First-principles data

PBEsol+DMFT run on Mn2Ir3Zn intermetallic [P4/mmm, tetragonal] (remark: not the ground state) finished: linear specific heat coefficient γ = 33.342 mJ/(mol K²)
r2SCAN run on potassium cadmium neptunium oxide K2CdNpO6 [Fm-3m, cubic] finished: energy above hull (E_hull) = 101 meV atom⁻¹, E_coh per atom = 4.48 eV atom⁻¹, Fermi-level density of states = 0.45 per eV per atom, unrenormalised electronic heat capacity coefficient = 10.6 mJ/(mol K²), crystallographic density D_x = 5.77 g/cm^3, energy of formation including the spin-orbit interaction = -2.121 eV atom⁻¹
r2SCAN run on monazite-type lanthanum arsenate (LaAsO4) finished: constant-volume heat capacity at 50 K = 22.8 J/(mol K), constant-volume heat capacity at 100 K = 55.2 J/(mol K), constant-volume heat capacity at 200 K = 92.4 J/(mol K), constant-volume heat capacity at 298 K = 112.2 J/(mol K), constant-volume heat capacity at 600 K = 136.8 J/(mol K), constant-volume heat capacity at 1000 K = 144.6 J/(mol K)
PBEsol+DMFT run on ZrCo2Al [I4/mmm] finished: linear specific heat coefficient γ = 23.632 mJ/(mol K²)
PET-OMat, harmonic, at constant volume, on a structure that the potential relaxed and DFT didn't run on lanthanum boride La3B2 [P4/mbm, tetragonal] finished: constant-volume heat capacity C_V at 298 K (MLIP, harmonic approximation) = 101.5 J/(mol K)
r2SCAN run on Y6Co2Ga intermetallic [Immm, orthorhombic] finished: energy above hull (E_hull) = 19 meV atom⁻¹, E_coh per atom = 4.33 eV atom⁻¹, Fermi-level density of states = 0.65 per eV per atom, unrenormalised electronic heat capacity coefficient = 13.77 mJ/(mol K²), crystallographic density D_x = 5.35 g/cm^3
PBEsol+DMFT run on platinum palladium antimonide PtPdSb4 [Fd-3m, cubic] finished: linear specific heat coefficient γ = 3.150 mJ/(mol K²)
r2SCAN run on MgFe2Rh3 intermetallic [P4/mmm, tetragonal] finished: energy above hull (E_hull) = 0.0 meV atom⁻¹, E_coh per atom = 4.93 eV atom⁻¹, Fermi-level density of states = 0.13 per eV per atom, unrenormalised electronic heat capacity coefficient = 1.80 mJ/(mol K²), crystallographic density D_x = 8.86 g/cm^3
r2SCAN run on Sr2GaSn intermetallic [P21/m, monoclinic] finished: energy above hull (E_hull) = 38 meV atom⁻¹, E_coh per atom = 3.09 eV atom⁻¹, Fermi-level density of states = 0.47 per eV per atom, unrenormalised electronic heat capacity coefficient = 4.44 mJ/(mol K²), crystallographic density D_x = 4.58 g/cm^3, energy of formation including the spin-orbit interaction = -0.672 eV atom⁻¹
r2SCAN+rVV10 run on C8H24Cl4N2Pb [Cmc21, orthorhombic] finished: vibrational entropy at 50 K = 94 J/(mol K), vibrational entropy at 100 K = 218 J/(mol K), vibrational entropy at 200 K = 402 J/(mol K), vibrational entropy at 298 K = 534 J/(mol K), vibrational entropy at 600 K = 854 J/(mol K), vibrational entropy at 1000 K = 1178 J/(mol K)
r2SCAN run on WRhPdPt intermetallic [P4mm, tetragonal] finished: energy above hull (E_hull) = 63 meV atom⁻¹, E_coh per atom = 5.99 eV atom⁻¹, Fermi-level density of states = 0.72 per eV per atom, unrenormalised electronic heat capacity coefficient = 6.80 mJ/(mol K²), crystallographic density D_x = 16.37 g/cm^3, energy of formation including the spin-orbit interaction = -0.179 eV atom⁻¹
r2SCAN run on Y6AgZn5 [Cmmm] finished: energy above hull (E_hull) = 2 meV atom⁻¹, E_coh per atom = 3.29 eV atom⁻¹, Fermi-level density of states = 0.80 per eV per atom, unrenormalised electronic heat capacity coefficient = 22.7 mJ/(mol K²), crystallographic density D_x = 5.86 g/cm^3
PBEsol+DMFT run on Nb2WCN2 [Amm2], +4.5% shear strain between [010] and [001] finished: linear specific heat coefficient γ = 2.844 mJ/(mol K²)
r2SCAN run on Mg4Au2Ge [R-3m] finished: energy above hull (E_hull) = 103 meV atom⁻¹, E_coh per atom = 2.91 eV atom⁻¹, Fermi-level density of states = 0.27 per eV per atom, unrenormalised electronic heat capacity coefficient = 4.55 mJ/(mol K²), crystallographic density D_x = 6.77 g/cm^3, energy of formation including the spin-orbit interaction = -0.406 eV atom⁻¹
PBEsol+DMFT run on La2TiZnAs2O2 [P-4m2, tetragonal] finished: linear specific heat coefficient γ = 13.088 mJ/(mol K²)
r2SCAN run on SrAuAl3 intermetallic [I4mm, tetragonal] finished: energy above hull (E_hull) = 0.0 meV atom⁻¹, E_coh per atom = 3.74 eV atom⁻¹, Fermi-level density of states = 0.35 per eV per atom, unrenormalised electronic heat capacity coefficient = 4.15 mJ/(mol K²), crystallographic density D_x = 5.67 g/cm^3, energy of formation including the spin-orbit interaction = -0.557 eV atom⁻¹
r2SCAN run on CaPt2As2 [P4/nmm] finished: energy above hull (E_hull) = 129 meV atom⁻¹, E_coh per atom = 4.62 eV atom⁻¹, Fermi-level density of states = 0.52 per eV per atom, unrenormalised electronic heat capacity coefficient = 6.15 mJ/(mol K²), crystallographic density D_x = 10 g/cm^3, energy of formation including the spin-orbit interaction = -0.763 eV atom⁻¹
r2SCAN run on Ag2ScAlO4 [P-3m1] finished: constant-volume heat capacity at 50 K = 30.4 J/(mol K), constant-volume heat capacity at 100 K = 64.8 J/(mol K), constant-volume heat capacity at 200 K = 122.4 J/(mol K), constant-volume heat capacity at 298 K = 154.4 J/(mol K), constant-volume heat capacity at 600 K = 186.4 J/(mol K), constant-volume heat capacity at 1000 K = 194.4 J/(mol K)
r2SCAN+rVV10 run on bismuth gold oxide BiAuO2 [P21/m, monoclinic] finished: constant-volume heat capacity at 50 K = 30.4 J/(mol K), constant-volume heat capacity at 100 K = 51.2 J/(mol K), constant-volume heat capacity at 200 K = 74.0 J/(mol K), constant-volume heat capacity at 298 K = 85.2 J/(mol K), constant-volume heat capacity at 600 K = 95.6 J/(mol K), constant-volume heat capacity at 1000 K = 98.0 J/(mol K)
PBEsol+DMFT run on Sr2Ni3 [Cmce], (110) surface, 4.5 Å film finished: linear specific heat coefficient γ = 40.170 mJ/(mol K²)
r2SCAN run on yttrium copper sulfide YCuS2 [Pnma, orthorhombic] finished: vibrational entropy at 50 K = 15.2 J/(mol K), vibrational entropy at 100 K = 45.2 J/(mol K), vibrational entropy at 200 K = 96.0 J/(mol K), vibrational entropy at 298 K = 131.2 J/(mol K), vibrational entropy at 600 K = 198.4 J/(mol K), vibrational entropy at 1000 K = 248.4 J/(mol K)
r2SCAN run on AuSbSe [Pm] finished: energy above hull (E_hull) = 86 meV atom⁻¹, E_coh per atom = 2.93 eV atom⁻¹, Fermi-level density of states = 0.31 per eV per atom, unrenormalised electronic heat capacity coefficient = 2.19 mJ/(mol K²), crystallographic density D_x = 9.18 g/cm^3, energy of formation including the spin-orbit interaction = -0.096 eV atom⁻¹
r2SCAN+rVV10 run on BaCa2SbP [P4mm, tetragonal] finished: constant-volume heat capacity at 50 K = 51.5 J/(mol K), constant-volume heat capacity at 100 K = 86.5 J/(mol K), constant-volume heat capacity at 200 K = 111.0 J/(mol K), constant-volume heat capacity at 298 K = 118.0 J/(mol K), constant-volume heat capacity at 600 K = 123.0 J/(mol K), constant-volume heat capacity at 1000 K = 124.0 J/(mol K)
r2SCAN run on sodium barium niobium oxide NaBa3NbO6 [R-3c, rhombohedral] finished: vibrational entropy at 50 K = 26 J/(mol K), vibrational entropy at 100 K = 89 J/(mol K), vibrational entropy at 200 K = 205 J/(mol K), vibrational entropy at 298 K = 293 J/(mol K), vibrational entropy at 600 K = 468 J/(mol K), vibrational entropy at 1000 K = 604 J/(mol K)